{"compound": "lanthanum titanium rhodium phosphide (La2TiRh4P3)", "space_group": "P-4m2", "method": "DFT (r2SCAN)", "elastic stiffness constant C11 [GPa]": 221, "elastic stiffness constant C12 [GPa]": 117, "elastic stiffness constant C13 [GPa]": 133, "elastic stiffness constant C33 [GPa]": 202, "elastic stiffness constant C44 [GPa]": 67.8, "elastic stiffness constant C66 [GPa]": 86.1}
{"compound": "calcium aluminum nitride (Ca3Al2N4)", "space_group": "Pnna", "method": "hybrid DFT (HSE06)", "calculated E_g (direct) [eV]": 3.63, "calculated E_gap with SO coupling [eV]": 3.63}